First-principles data

rhombohedral ZrTi3S8 in #166 | r2SCAN+D3(BJ) | unit-cell volume (hexagonal axes) 742.6 Å³ | number of formula units Z 3
tetragonal cesium tetrachloroaluminate (CsAlCl4) in #82 | r²SCAN | unit-cell volume 374.6 Å³ | number of atoms in the cell 12 | volume per atom 31.22 Å³
cubic ScRhBi in #216 | r²SCAN | unit-cell volume 263.3 Å³ | number of formula units Z 4
monoclinic TlTeOF5 in #8 | r2SCAN+rVV10 | unit-cell volume 257.4 Å³ | number of formula units Z 2 | volume per atom 16.09 Å³
rhombohedral SnPbSTe in #160 | GGA-PBE | unit-cell volume (hexagonal axes) 484.1 Å³ | number of atoms in the cell 12 | volume per atom 40.34 Å³
triclinic Na2Ni(C5O5)2·6H2O in #2 | r2SCAN+U+rVV10 | unit-cell volume 402.6 Å³ | number of atoms in the cell 41
AgBr5Cl4 in P-4 | r2SCAN+rVV10 | unit-cell volume 292.4 Å³ | number of atoms in the cell 10
monoclinic Ti4Nb4C5 in #8 | GGA-PBEsol | unit-cell volume (26 atoms) 326.0 Å³ | volume per atom 12.54 Å³
triclinic C10H11NOS in #2 | r2SCAN+rVV10 | unit-cell volume (48 atoms) 422.9 Å³ | volume per atom 8.810 Å³
tetragonal LaMo5 in #123 | HSE | unit-cell volume 107.4 Å³ | number of formula units Z 1
Bi5AsSb2Se4Te8 in Pm | r2SCAN+D3(BJ) | unit-cell volume (Z = 1) 630.9 Å³ | volume per atom 31.55 Å³
tetragonal Cu2BiAlSe4 in #121 | GGA-PBEsol | unit-cell volume 384.2 Å³ | number of atoms in the cell 16
trigonal Sr2In2S5 in #164 | r2SCAN+rVV10 | unit-cell volume 242.0 Å³ | number of formula units Z 1
rhombohedral Hf3Zr2CN4 in #160 | PET-OMat-S (machine-learned potential) | unit-cell volume (hexagonal axes, Z = 3) 361.2 Å³
α-MgH2 in P42/mnm | GGA-PBE | unit-cell volume (6 atoms) 61.54 Å³
trigonal Ga5AlP6 in #156 | r²SCAN | unit-cell volume (12 atoms) 243.7 Å³ | volume per atom 20.31 Å³
triclinic ZrTiSe6 in #2 | rVV10 | unit-cell volume 378.4 Å³ | number of atoms in the cell 16
rhombohedral Cd2SSe in #160 | Stillinger-Weber (force field) | unit-cell volume (hexagonal axes) 629.5 Å³ | number of atoms in the cell 24 | volume per atom 26.23 Å³
trigonal Cu2Ga2Sn in #164 | r2SCAN+rVV10 | unit-cell volume 85.73 Å³ | number of atoms in the cell 5 | volume per atom 17.15 Å³
rhombohedral perovskite cesium germanium chloride | GGA-PBE | unit-cell volume (hexagonal axes, 15 atoms) 505.8 Å³ | volume per atom 33.72 Å³
Ga5AlN3As3 in P31m | PET-MAD-S 1.6 (machine-learned potential) | unit-cell volume 197.7 Å³ | number of formula units Z 1
C4H5N3O5 in P-1 | HSE06+D3(BJ) | unit-cell volume (Z = 2) 337.0 Å³
fcc lithium | MEAM (force field) | unit-cell volume 85.02 Å³ | number of atoms in the cell 4
tetragonal NdAu2Ge2 in #139 | rSCAN | unit-cell volume (10 atoms) 206.8 Å³
TiPtAg in I4mm | r²SCAN | unit-cell volume (Z = 2) 96.96 Å³
BaAg2O2 in I41/amd | MACE-MPA-0 (machine-learned potential) | unit-cell volume 394.7 Å³ | number of atoms in the cell 20
Heusler TaNi2Ga | GGA-PBEsol | unit-cell volume 205.9 Å³ | number of atoms in the cell 16
monoclinic LaYTaNbO8 in #5 | GGA-PBE | unit-cell volume 321.4 Å³ | number of atoms in the cell 24 | volume per atom 13.39 Å³
rhombohedral Pb5Hf3Ti2O15 in #160 | SevenNet-0+D3(BJ) (machine-learned potential) | unit-cell volume (hexagonal axes) 1020 Å³ | number of formula units Z 3
tetragonal NbRh in #123 | GGA-PBE | unit-cell volume (2 atoms) 31.75 Å³
triclinic Mn2As3P5 in #1 | GAM | unit-cell volume 153.3 Å³ | number of formula units Z 1
triclinic NbV3O10 in #1 | GGA-PBEsol (remark: doubtful: it relaxed to a cell whose proportions differ from the given one's by over 8%) | unit-cell volume (Z = 1) 176.0 Å³